* YCoAl2 (Cmcm): DFT (r2SCAN) total spin moment 0.00 μB per formula unit
* Mg4SnGe11Se24 (P2): r2SCAN+rVV10 total magnetic moment 0.00 μB/formula unit
* LiPd4Al3 (Im-3m): DFT (r2SCAN) net moment 0.00 μB/formula unit
* V3Cr2C2N3 (R3m): DFT (r2SCAN) (remark: another spin order may be lower) magnetic moment 6.93 μB per formula unit
* La4URu2 (C2/c): DFT (r2SCAN) magnetic moment per formula unit 0.00 μB
* Sb4Te2S (R-3m): rev-vdW-DF2 magnetic moment 0.00 μB per formula unit
* Fe2CoNi8 (C2/m): DFT (PBEsol) magnetic moment per formula unit 11.63 μB
* La2MnVO6 (P21/c): DFT (PBE) net magnetic moment per f.u. 0.00 μ_B
* K2HfAs2O6 (R-3m): DFT (r2SCAN) net magnetic moment 0.00 μB/formula unit
* Ti2AlB6 (P6/mmm): DFT (r2SCAN) total magnetic moment 0.00 μB/formula unit
* Ni12Pt3Al (P4/mmm): DFT (r2SCAN) total spin moment 9.08 μB per formula unit
* TiVO4 (P2): RPBE (remark: another spin order may be lower) net magnetic moment 1.00 μB/formula unit